DFT results

## CsI2 in C2/m
HSE06 results
conventional cell volume: 711.2 Å³
number of atoms in the cell: 12

## MgTiAgIn in P4mm
PBEsol results
conventional cell volume: 74.13 Å³
number of formula units Z: 1
volume per atom: 18.53 Å³

## ZnSbAs in P3m1
PBEsol results
conventional cell volume (Z = 1): 62.80 Å³

## CaAgIn in I4/mmm
r2SCAN results
conventional cell volume (12 atoms): 314.4 Å³

## SnSi3Ge4 in Cm
PBEsol results
conventional cell volume (16 atoms): 369.0 Å³

## PbHgS2 in P3m1
WC results
conventional cell volume: 117.8 Å³
number of atoms in the cell: 4

## CaHf2N3 in Immm
r2SCAN results
conventional cell volume (Z = 2): 168.5 Å³
volume per atom: 14.04 Å³

## YTa3N6 in P2_1/m
r2SCAN results
conventional cell volume (Z = 2): 261.0 Å³

## Ag4InBi in F-43m
r2SCAN+SOC results
conventional cell volume: 504.8 Å³
number of formula units Z: 4
volume per atom: 21.03 Å³

## La4RuAu3 in Pmm2
HSE06 results
conventional cell volume: 214.6 Å³
number of formula units Z: 1

## InGa4P5 in Imm2
SevenNet-0 (machine-learned potential) results
conventional cell volume (20 atoms): 436.8 Å³

## TiPdAl in P6_3/mmc
vdW-DF3-opt1 results
conventional cell volume (6 atoms): 90.48 Å³

## Sc3Ni2Hg in P4/mmm
r2SCAN results
conventional cell volume: 104.8 Å³
number of formula units Z: 1
volume per atom: 17.47 Å³

## Al3GaC2O2 in Fmm2
LDA results
conventional cell volume (32 atoms): 355.3 Å³
volume per atom: 11.10 Å³

## barium hydride iodide in P4/nmm
PBE+D3(BJ) results
conventional cell volume: 172.5 Å³
number of atoms in the cell: 6

## K4BaNb5O15 in C2/m
r2SCAN results
conventional cell volume (Z = 2): 649.0 Å³